Calculated properties

| crystal | space group | functional | calculated band gap [eV] |
|---|---|---|---|
| thallium fluoride | #57 | DD-r2SCANH with spin-orbit coupling | 4.3 |
| RbK4Bi2 | R-3m | DFT-HSE06 | 0.1 |
| rhombohedral KNbO3 | R3m | r2SCANh | 3.6 |
| RbPd2Se3 | #166 | DFT-HSE06 | 1.3 |
| GaScO3 | #12 | DFT-r2SCAN | 3.9 |
| BaY2MnS5 | #140 | DFT-r2SCAN | 1.6 |
| Ti2ScN | #194 | DFT-PBEsol | 0.0 |
| TiPt2Al | #99 | DFT-r2SCAN | 0.0 |